Compound, Space group, Functional, Result
rhombohedral HfCaO3, R32, r²SCAN, unit cell volume (hexagonal axes) 400.5 Å³; number of formula units Z 6
MAX-phase Ti2CGe, -, r²SCAN, volume of the unit cell 106.4 Å³; number of atoms in the cell 8
rhombohedral FeMnLa2O6, R-3, GGA-PBE, "volume of the unit cell (hexagonal axes, Z = 3) 357.3 Å³"
rhombohedral Fe3PdMn3, R3, PET-OMat-S (machine-learned potential), "unit cell volume (hexagonal axes, 21 atoms) 256.3 Å³"
orthorhombic Ga2CaS4, Cccm, r2SCAN+rVV10, unit cell volume (28 atoms) 609.0 Å³
monoclinic Rb2GeS3, C2/m, r²SCAN, unit cell volume 745.2 Å³; number of atoms in the cell 24
tetragonal ordered Cd0.5Zn0.5SiSb2, I-4, LDA, unit cell volume (16 atoms) 443.8 Å³; volume per atom 27.74 Å³
cubic Al4Rh3Pt, Im-3m, SOGGA, unit cell volume (16 atoms) 213.6 Å³
MgCd2Zn3O6, C2, GGA-PBE, unit-cell volume (24 atoms) 327.9 Å³
tetragonal Cu2LaGe2, I4/mmm, r2SCAN+rVV10, cell volume V 178.6 Å³; number of formula units Z 2; volume per atom 17.86 Å³
tetragonal Zn4O3Se, I-42m, MACE-MPA-0 (machine-learned potential), volume of the unit cell (Z = 2) 233.6 Å³
SiSn, Ama2, SevenNet-0 (machine-learned potential), cell volume 440.4 Å³; number of atoms in the cell 16
trigonal HfSeS, P-3m1, PBE+D3(BJ), unit cell volume (Z = 2) 137.0 Å³
HgZn3Se4, Cm, r²SCAN, cell volume V 389.6 Å³; number of atoms in the cell 16; volume per atom 24.35 Å³
orthorhombic AlGaInSb3, Imm2, PET-OMat-S (machine-learned potential), unit-cell volume 386.1 Å³; number of atoms in the cell 12
BiSb, R3m, GGA-PBE, "cell volume V (hexagonal axes, Z = 3) 206.5 Å³; volume per atom 34.42 Å³"
TbInZrS5, P21/c, r2SCAN+rVV10, cell volume V (Z = 4) 703.4 Å³
monoclinic NiLaBaPO6, Cm, GGA-PBEsol, unit cell volume 221.6 Å³; number of formula units Z 2
Cr2Rh3, I4/mmm, GGA-PBEsol, volume of the unit cell 132.4 Å³; number of atoms in the cell 10; volume per atom 13.24 Å³
orthorhombic IrRu3W4, Fmm2, SG4, cell volume 467.8 Å³; number of atoms in the cell 32
monoclinic TiSi2O6, C2, r²SCAN, cell volume 257.3 Å³; number of formula units Z 2
CuAu-ordered GaCuSe2, -, r²SCAN, conventional cell volume 87.16 Å³; number of atoms in the cell 4
hexagonal Cu2NbTi, P-6m2, GGA-PBEsol, unit-cell volume 57.37 Å³; number of atoms in the cell 4; volume per atom 14.34 Å³
tetragonal Cr2W2V7Ta, I4mm, SevenNet-0 (machine-learned potential), unit cell volume 332.3 Å³; number of atoms in the cell 24
rhombohedral DyKO2, R-3m, HSE, cell volume (hexagonal axes) 192.6 Å³; number of atoms in the cell 12
orthorhombic Mo2AcLaN6, Pmc21, r2SCAN+D4, volume of the unit cell (20 atoms) 266.2 Å³; volume per atom 13.31 Å³
trigonal MoRu, P-3m1, GGA-PBEsol, volume of the conventional unit cell (Z = 2) 57.68 Å³
hexagonal VTa2N3, P-6m2, r²SCAN, cell volume (6 atoms) 60.53 Å³
tetragonal HfSi3C4, P-4m2, r²SCAN, cell volume V (8 atoms) 93.09 Å³
tetragonal Al2CuLaSi, I4mm, r²SCAN, unit cell volume (10 atoms) 186.5 Å³
orthorhombic GaPd4, Cmmm, PET-OMat-S (machine-learned potential), cell volume V (Z = 2) 163.0 Å³
tetragonal Hg2SnPb2Se5, I4mm, N12, cell volume 528.4 Å³; number of atoms in the cell 20